* SrAgTeF [#129]: PET-OMAD-S (machine-learned potential) C44 23.37 GPa, VRH Poisson's ratio 0.320, polycrystalline P-wave velocity 3.499 km s⁻¹, transverse sound velocity v_t of the polycrystalline aggregate 1.801 km s⁻¹, θ_D from elastic constants 214.7 K
* Hf3W2Co3B [P63/mcm]: GGA-PBE magnetization M 0.00 μB per atom
* BiSbS3 [P21/m], sheet, 2 layers: r²SCAN+D3(BJ)-ATM cleaving energy 0.22 J m⁻²
* B1 BaS, under biaxial strain of +1% in the (001) plane: GGA-PBEsol (remark: doubtful) electron band mass 0.42 m_0
* CaSi(BO3)2 [R-3]: HSE theoretical smallest direct band-gap energy E_g,dir 8.02 eV, ρ 3.27 g cm⁻³, energy above the convex hull of competing phases 82 meV/atom
* LiGeBr3 [P63]: r²SCAN+rVV10 (remark: without LO-TO splitting) highest-frequency Γ mode without LO–TO splitting 303 1/cm
* Tl2TeCl4 [I4/mmm]: r²SCAN atomic volume 32.4 Å3/atom
* CrVO4-type InPO4: r²SCAN+rVV10 G-modulus 59 GPa, E 148 GPa
* NaNb2Te4 [#156]: r²SCAN minimum plasma energy over polarizations 0.78 eV, solar absorptance of a flat surface 65 %, plasmonic figure of merit −ε′/ε″ at 633 nm 0.00, reflectance at 633 nm 38 %, visible light transmittance of a film 10 nm thick 35 %
* P3N3Cl6 [#155]: r²SCAN+D4 theoretical bandgap 4.62 eV
* CaMg2Cu2 [#139]: GGA-PBEsol smallest principal value of the phonon-limited resistivity tensor at room temperature 5.64 μΩ cm, ρ_max/ρ_min over crystal directions 1.24, resistivity of a square wire of width 8 nm at room temperature 14.6 μΩ cm
* tetragonal ZrH2: r²SCAN+rVV10 ρ 5.67 g cm⁻³, E_coh 4.21 eV/atom, DOS(E_F) 0.18 per eV per atom; vs lab value: density 5.6 g/cm³ (298 K), cohesive energy 4.19 eV per atom
* Li8SeO3 [#221]: GGA-PBEsol incompressibility 62 GPa
* CoFeF6 [#4]: r²SCAN+U heat of formation -2.34 eV/atom
* Sm2MnO4 [#139]: r²SCAN+U heat of formation -3.19 eV/atom
* CoCuAl2 [#123]: WC frequency of the lowest Γ-point optical mode (negative values denote imaginary frequencies) 156.4 1/cm